Simulation summary

r²SCAN predicts that wurtzite lithium bromide (space group P63mc) has a magnetic moment of 0.00 μB per formula unit. r²SCAN gives Zr4Ta9C11 (space group P-1) a magnetic moment of 0.00 μB per formula unit. SCAN+rVV10 gives Fe2Mn3Pt2Ni intermetallic (space group Pmm2) (remark: another spin order may be lower) a magnetic moment of 15.08 μB per formula unit. r²SCAN+rVV10 predicts that the lithium magnesium gallium oxide LiMgGaO3 (space group Cmc21) has a magnetic moment of 0.00 μB per formula unit. r²SCAN+U predicts that the potassium cobalt oxide K7Co8O16 (space group P4mm) (remark: the magnetic order is undecided) has a magnetic moment of 0.26 μB per formula unit. PBE gives the gadolinium beryllium boride Gd2BeB7 (space group Pmc21) a magnetic moment of 0.00 μB per formula unit. r²SCAN+rVV10 predicts that Tl3UPu3Te8 (space group R-3m) has a magnetic moment of 0.00 μB per formula unit. r²SCAN predicts that the barium hafnium oxide Ba7Hf2O11 (space group I4/mmm) has a magnetic moment of 0.00 μB per formula unit. r²SCAN predicts that TiCoRh4Zn2 intermetallic (space group P4/mmm) has a magnetic moment of 0.00 μB per formula unit. r²SCAN+U+rVV10 predicts that NiH10As4O16 (space group P-1) (remark: the magnetic order is undecided) has a magnetic moment of 2.00 μB per formula unit. r²SCAN+rVV10 predicts that Na2HgSn intermetallic (space group P63/mmc) has a magnetic moment of 0.00 μB per formula unit. BEEF-vdW gives MAX-phase V2GeC a magnetic moment of 0.00 μB per formula unit.